Formula & Symmetry & System & Functional & Remark & Result \\
\hline
GdMgPt & P$\bar{6}$2m, No. 189 & - & DFT-r2SCAN & - & absorptive part of the interband relative permittivity at 0.5 eV 72; absorptive part of the interband relative permittivity at 0.75 eV 51; absorptive part of the interband relative permittivity at 1 eV 38; absorptive part of the interband relative permittivity at 1.25 eV 24; absorptive part of the interband relative permittivity at 1.5 eV 21; absorptive part of the interband relative permittivity at 2 eV 20 \\
K$_{4}$O$_{4}$Rh & C2/m, No. 12 & - & DFT-r2SCAN & - & cell volume per atom 18.6 Å³/atom \\
CaGa$_{2}$Ni$_{2}$ & I4/mmm, No. 139 & - & DFT-r2SCAN & - & avg. spin mag. moment per Ni (own + induced) 0.16 μB \\
AlNSi$_{2}$Ti$_{2}$Zr$_{3}$ & Cmcm, No. 63 & - & DFT-r2SCAN & - & cell volume per atom 16.0 Å³/atom \\
Ge$_{4}$Ru$_{4}$Sr$_{3}$ & I$\bar{4}$3m, No. 217 & - & DFT-r2SCAN & - & optical absorption per unit volume of a small spherical particle in water between 400 and 700 nm 18 μm²/μm³; optical absorption per unit volume of a small spherical particle in water between 700 and 1350 nm 7.9 μm²/μm³ \\
AgAlCd$_{2}$Se$_{4}$ & Cm, No. 8 & +3% uniaxial strain along [100] & MN12-SX & - & calculated VBM–CBM gap 1.14 eV \\
Cs$_{2}$O$_{12}$ScTe$_{3}$ & R$\bar{3}$m, No. 166 & - & DFT-r2SCAN & - & total magnetic moment per atom 0.06 μB per atom \\
Ba3InS4Cl & I4/mcm & on the r2SCAN+rVV10 structure & DFT-HSE06 & - & calculated VBM–CBM gap 3.86 eV \\
ordered Hg$_{0.75}$Zn$_{0.25}$S & P$\bar{4}$3m, No. 215 & Fe$_\text{Zn}$ & DFT-HSE06 & - & (+/0) charge transition level above the VBM 0.59 eV; (+/0) charge transition level below the CBM 0.45 eV \\
Ir$_{4}$PdV$_{5}$ & P4/mmm, No. 123 & - & DFT-r2SCAN & - & electronic density of states at the Fermi level N(E$_{F}$) 0.94 per eV per atom \\
HgCdNiF6 & P-31c & - & r2SCAN+U & - & d$_{NN}$(Ni–F) 2.01 Å; d$_{NN}$(Cd–F) 2.25 Å; d$_{NN}$(Hg–F) 2.30 Å \\
C$_{20}$H$_{4}$F$_{10}$O$_{6}$ & P2$_{1}$/c, No. 14 & V$_\text{F}$, site 4e at 0.1 0.03 0.67 & r2SCAN+rVV10 with HSE06 band edges & - & zero-phonon energy for hole capture at a centre of charge -1 3.25 eV; Franck–Condon shift for hole capture at charge -1 0.45 eV; average phonon energy ⟨ħω⟩ for hole trapping at a defect of charge -1 95 meV; classical energy barrier for hole capture by multiphonon emission at charge -1 4.37 eV; peak photon energy emitted if hole capture by the -1 charge state is radiative 2.80 eV; emission FWHM at 300 K for hole capture in charge state -1 0.50 eV \\
Ag2TeS & Cmc21 & - & r2SCAN + SOC & The undoped crystal's own electrons and holes change the coefficient by 10 μV/K or more up to 10²⁰ per cm³ at 300 K, up to 10²⁰ at 600 K and up to 10²¹ at 900 K, and the second set's often at heavier doping and lower temperature too. Those values, of which some even have their sign reversed, hang on the overlap, and on giving electrons and holes the same relaxation time. r2SCAN can close a real gap. HSE06 gives these bands no gap & intrinsic conductivity normalised by the relaxation time τ at 300 K 44 ×10¹⁸ per Ω m s; intrinsic conductivity normalised by the relaxation time τ at 600 K 45 ×10¹⁸ per Ω m s; intrinsic conductivity normalised by the relaxation time τ at 900 K 47 ×10¹⁸ per Ω m s \\
FeZn$_{8}$ & I4/mmm, No. 139 & - & DFT-r2SCAN & - & plasma energy ħω_p 5.46 eV; root mean square (RMS) electron velocity on the Fermi surface 8.27 ×10⁵ m/s; product of resistivity and mean free path 14.6 ×10⁻¹⁶ Ω m²; lowest free-carrier plasma energy 5.12 eV; plasma frequency along the direction where it is highest 6.08 eV; ρ × λ (best axis) 11.8 ×10⁻¹⁶ Ω m² \\
AgIrO$_{6}$Sr$_{2}$ & P$\bar{1}$, No. 2 & Ir-193 Mossbauer data & DFT-r2SCAN & - & isomer shift at Ir nuclei with respect to a metallic Ir absorber 0.95 mm/s \\
Ge8Se7S & P-1 & Co on Ge's site, site 2i at 0.33 0.73 0.63 & r2SCAN+rVV10 with HSE06 band edges & - & (0/-) charge transition level above the VBM 0.67 eV; (0/-) charge transition level below the CBM 0.74 eV \\